DFT results

Bi6MgO8(SO4)2(100) [C2, No. 5], O termination above O | r²SCAN | surface relaxation Δz of the outer O atoms (relative to the slab center, outward positive): -0.13 angstrom